crystal  space group  system  functional  ⟨δ⟩ relative to InSb [mm/s]
Ba5Sb5As2  C2/m  121Sb Mössbauer spectrum  r2SCAN+rVV10  -0.62